BaAgAuGeS₄ (C2, #5) | r²SCAN | total moment μ_tot 0.00 μB per formula unit
Cs₂SiH₂Br₄ (P4/mmm, #123) | r2SCAN+rVV10 | total moment μ_tot 0.00 μB per formula unit
Mn₃Si (Pm3̄n, #223) | r²SCAN (remark: doubtful: the run may have ended in a false, metastable or unconverged electronic or spin state; other calculations of this phase find no net moment) | total moment μ_tot 5.01 μB per formula unit
Fe3Pt (Pmmn) | r²SCAN (remark: another spin order may be lower) | total moment μ_tot 8.81 μB per formula unit
LiSrLa₃ZnSb₂O₁₂ (Pc, #7) | r²SCAN | total moment μ_tot 0.00 μB per formula unit
SrB₂O₃F₂ (P31m, #157) | HSE | total moment μ_tot 0.00 μB per formula unit
Fe₆ZnInH₂ (P4/mmm, #123) | r²SCAN | total moment μ_tot 14.85 μB per formula unit
Li3Ce2ThSe6 (C2/m) | r²SCAN | total moment μ_tot 0.00 μB per formula unit
InHf₄S₈ (R3̄m, #166) | r²SCAN | total moment μ_tot 0.00 μB per formula unit
MnFe2Pt2Ni5 (P4/mmm) | GGA-PBEsol (remark: another spin order may be lower) | total moment μ_tot 11.70 μB per formula unit
Mn₂Fe₃Pt₂Ni (Pmm2, #25) | HSE (remark: not the ground state; doubtful: it relaxed to a cell whose proportions differ from the given one's by over 8%) | total moment μ_tot 19.85 μB per formula unit
Co2PdMn4 (I4mm) | GGA-PBEsol (remark: not the ground state; doubtful) | total moment μ_tot 1.67 μB per formula unit